Ta₂Hf₂Y₃LaN₁₀ (space group Amm2) was studied in r²SCAN, where its crystal density equals 8.89 g/cm^3, its E_hull (compound itself excluded from the hull) equals 29 meV atom⁻¹ and its cohesive energy of the solid equals 6.87 eV per atom.
Experimentally, VO2 (C2/m) has a density of 4.05 g/cm³ (VO2(B)). Within r²SCAN+U, VO2(B) (space group C2/m) is found to have a crystal density of 4.04 g/cm^3, an E_hull (compound itself excluded from the hull) of 8 meV atom⁻¹ and a DOS(EF) of 0.25 per eV per atom.
Ta₇LaO₁₉ (space group P-6c2) was studied in r²SCAN, where its crystal density equals 8.40 g/cm^3, its E_hull (compound itself excluded from the hull) equals -14 meV atom⁻¹ and its cohesive energy of the solid equals 7.42 eV per atom.
Within r²SCAN+rVV10, CoZn₃Hg₈Te₁₂ (space group P1) is found to have a crystal density of 7.32 g/cm^3, an E_hull (compound itself excluded from the hull) of 19 meV atom⁻¹ and a cohesive energy of the solid of 2.15 eV per atom.
ZrTiMoMn3 (space group P63mc) was studied in r²SCAN, where its crystal density equals 7.08 g/cm^3, its cohesive energy of the solid equals 4.37 eV per atom and its DOS(EF) equals 0.99 per eV per atom.
melt-quenched amorphous Te-Ge-Sb (27 at.% Ge and 17 at.% Sb, balance Te) was studied in r²SCAN+rVV10 (remark: a learned potential made the glass), where its mass per unit volume equals 5.660 g/cm^3, its elastic modulus equals 23.4 GPa, its average number of nearest neighbors per atom equals 2.82, its average nearest-neighbor bond length equals 2.801 angstrom and its formation energy equals 0.0401 eV per atom.
Mo₂NiO₇ (space group Pbcn) was studied in r²SCAN+U+rVV10, where its crystal density equals 5.23 g/cm^3 and its E_hull (compound itself excluded from the hull) equals 87 meV atom⁻¹.
Within r²SCAN+rVV10, langasite-type ZrGa₅La₃O₁₄ is found to have a crystal density of 5.88 g/cm^3, an E_hull (compound itself excluded from the hull) of 23 meV atom⁻¹ and a cohesive energy of the solid of 6.13 eV per atom.
Li2CrOBr5 (space group Cm) was studied in HSE06, where its crystal density equals 3.140 g/cm^3, its average distance from each atom to its closest neighbor equals 2.208 angstrom, its unit cell dimension a equals 7.404 angstrom, its lattice parameter b equals 11.49 angstrom, its unit-cell edge length c equals 6.913 angstrom and its lattice angle β of the conventional cell equals 120.0 °.
Within r²SCAN, MgLiNaS₂ (space group P3m1) is found to have a crystal density of 2.01 g/cm^3 and an E_hull (compound itself excluded from the hull) of -13 meV atom⁻¹.
Al₄In₈SbAs₁₁ (space group Pm) was studied in r²SCAN+rVV10, where its crystal density equals 5.12 g/cm^3, its E_hull (compound itself excluded from the hull) equals 19 meV atom⁻¹ and its cohesive energy of the solid equals 3.44 eV per atom.
Zn₇S₃SeTe₃ (space group R3m) was studied in r²SCAN, where its crystal density equals 6.138 g/cm^3, its average distance from each atom to its closest neighbor equals 2.644 angstrom, its unit cell dimension a equals 3.787 angstrom, its unit-cell edge length c equals 66.39 angstrom and its mean distance between the zinc site and the 6 closest atoms equals 2.703 angstrom.
Within r²SCAN+rVV10, melt-quenched amorphous Te-Si (16 at.% Si, balance Te) (remark: a learned potential made the glass) is found to have a volumetric mass density of 5.12 g/cm^3.
C₂H₆Mg (space group P2₁/c) was studied in r²SCAN+D3(BJ), where its crystal density equals 1.212 g/cm^3, its average distance from each atom to its closest neighbor equals 1.211 angstrom, its unit cell dimension a equals 3.826 angstrom, its lattice parameter b equals 6.241 angstrom, its unit-cell edge length c equals 7.251 angstrom and its lattice angle β of the conventional cell equals 120.6 °.
When BN (F-43m) is measured, the density is 3.49 g/cm³ (cubic (c-BN)) and the cohesive energy is 6.8 eV per atom (zincblende). Within r²SCAN+rVV10, BN (space group F-43m) is found to have a crystal density of 3.51 g/cm^3, an E_hull (compound itself excluded from the hull) of 22 meV atom⁻¹ and a cohesive energy of the solid of 6.94 eV per atom.
a-W-Ni-Si (28 at.% Ni and 14 at.% Si, balance W) was studied in r²SCAN (remark: a learned potential made the glass), where its mass per unit volume equals 14.995 g/cm^3, its average number of nearest neighbors per atom equals 12.39, its average nearest-neighbor bond length equals 2.720 angstrom and its formation energy equals 0.117 eV per atom.